Calculated properties

* LiHgB3O6 (space group P21/c): hybrid DFT (HSE06) magnetic moment 0.00 μB/formula unit
* CaFeBiHfO6 (space group R3): DFT (PBEsol) (remark: not the ground state) magnetic moment 5.0 μB/formula unit
* La2IrO6 (space group P21/c): DFT (r2SCAN) magnetic moment 0.00 μB/formula unit
* Cu4GeO4 (space group No. 119): r²SCAN+U magnetic moment 0.00 μB/formula unit
* Ni2FeCo (space group No. 25): DFT-LDA (remark: another spin order may be lower) magnetic moment 5.41 μB/formula unit
* Hf4Ge2Si4SbTe (space group No. 38): r²SCAN+rVV10 magnetic moment 0.00 μB/formula unit
* ScMn2Al4 (space group No. 139): hybrid DFT (HSE06) (remark: other calculations of this phase find no net moment) magnetic moment 5.26 μB/formula unit
* Ba6Mo3O14 (space group No. 143): DFT-LDA (remark: other calculations of this phase find no net moment) magnetic moment 1.68 μB/formula unit
* NaSbI4 (space group No. 12): rev-vdW-DF2 magnetic moment 0.00 μB/formula unit
* Mn3Fe (space group No. 139): DFT (r2SCAN) (remark: doubtful) magnetic moment 0.34 μB/formula unit
* BaPt (space group No. 225): DFT (PBE) magnetic moment 0.00 μB/formula unit
* VSe2F5 (space group No. 2): r²SCAN+U+rVV10 magnetic moment 0.00 μB/formula unit